DFT results

Compound & Space group & Method & Result \\
\hline
β-AgMgSb & - & PBE & unit cell volume (Z = 2) 136.5 Å³; volume per atom 22.75 Å³ \\
Ta3Si5Ge & C2 & PBEsol & volume of the conventional unit cell (Z = 2) 261.8 Å³ \\
WTiN & C2/m & PBEsol & volume of the conventional unit cell (Z = 4) 142.7 Å³ \\
MnCrGe$_2$ & Fm$\bar{3}$m, cubic & PBE & unit cell volume (16 atoms) 213.3 Å³ \\
SrPd2GeSi & P4/nmm & r2SCAN & volume of the unit cell (Z = 2) 191.2 Å³ \\
Ir5Pt & Cmmm & SevenNet-0 (machine-learned potential) & unit cell volume 177.7 Å³; number of formula units Z 2; volume per atom 14.80 Å³ \\
Ag3AsS3Te & R3m & r2SCAN & volume of the unit cell (hexagonal axes) 816.8 Å³; number of formula units Z 3 \\
Ti$_2$VGe$_6$ & C222, orthorhombic & PET-OMat-S (machine-learned potential) & volume of the conventional unit cell 282.5 Å³; number of atoms in the cell 18 \\
Ta5VN6 & P-6 & r²SCAN+SOC & conventional cell volume 132.3 Å³; number of atoms in the cell 12; volume per atom 11.02 Å³ \\
SrCu$_2$Al & C2/m, monoclinic & PBEsol & conventional cell volume (8 atoms) 164.7 Å³ \\
Sc3Re2GeB2 & Fmm2 & r2SCAN & unit cell volume 933.8 Å³; number of atoms in the cell 64; volume per atom 14.59 Å³ \\
TaNbNiP & P2$_1$/m, monoclinic & r2SCAN & volume of the unit cell 114.7 Å³; number of formula units Z 2 \\
La$_3$TiSb$_5$ & P6$_3$/mcm, hexagonal & PET-OMAD-S (machine-learned potential) & volume of the unit cell 485.3 Å³; number of formula units Z 2 \\
LiWSbO$_6$ & Pbcn, orthorhombic & r2SCAN & unit cell volume (Z = 4) 398.5 Å³ \\
LaSm$_3$Cr$_4$O$_{12}$ & Pm, monoclinic & PBE+U & cell volume V 238.2 Å³; number of formula units Z 1 \\
Ni$_3$Cd & Pmm2, orthorhombic & PBEsol & conventional cell volume (4 atoms) 50.06 Å³ \\
CuZnGaSe$_3$ & Cc, monoclinic & r2SCAN & unit-cell volume (24 atoms) 531.6 Å³ \\
LaSmCr$_2$O$_8$ & I$\bar{4}$m2, tetragonal & r²SCAN+U & unit-cell volume 345.6 Å³; number of atoms in the cell 24 \\
HfNbC$_2$ & R$\bar{3}$m, rhombohedral & PBEsol & unit-cell volume (hexagonal axes, 24 atoms) 277.8 Å³; volume per atom 11.57 Å³ \\
Li$_2$La$_3$O(BO$_3$)$_3$ & Cm, monoclinic & r2SCAN & unit cell volume 469.4 Å³; number of formula units Z 2 \\
SrMgGa$_4$ & P$\bar{6}$m2, hexagonal & r2SCAN & volume of the unit cell (6 atoms) 126.9 Å³ \\
AlB2-type TbB$_2$ & - & optB86b-vdW & volume of the unit cell 36.57 Å³; number of formula units Z 1 \\
In$_4$SnC$_2$Se & P$\bar{6}$m2, hexagonal & PET-OMat-S (machine-learned potential) & cell volume (Z = 1) 158.0 Å³ \\
Ga3As2Sb & Cm & HSE12 & cell volume (24 atoms) 593.0 Å³ \\
Ca$_8$Zn$_3$Ag & P422, tetragonal & PBEsol & cell volume V (Z = 1) 356.6 Å³; volume per atom 29.72 Å³ \\
berlinite AlPO$_4$ & P3$_1$21, trigonal & PET-OMAD-S (machine-learned potential) & conventional cell volume (Z = 3) 238.7 Å³; volume per atom 13.26 Å³ \\
GaAl$_3$Sb$_4$ & I$\bar{4}$2m, tetragonal & r²SCAN+D4 & unit cell volume 463.8 Å³; number of atoms in the cell 16 \\
α-VIr & - & LDA & unit cell volume 104.9 Å³; number of atoms in the cell 8 \\
Rh$_2$AlH$_2$ & I4/mmm, tetragonal & PBE & cell volume (10 atoms) 95.30 Å³ \\
Cd$_5$SeTe$_4$ & Cm, monoclinic & r2SCAN & volume of the unit cell 678.8 Å³; number of formula units Z 2; volume per atom 33.94 Å³ \\
La$_3$Fe$_2$Ge$_2$ & Immm, orthorhombic & r2SCAN & unit cell volume (14 atoms) 326.7 Å³; volume per atom 23.34 Å³ \\
HgZnSeTe & R3m, rhombohedral & PBE & volume of the unit cell (hexagonal axes, 12 atoms) 359.3 Å³ \\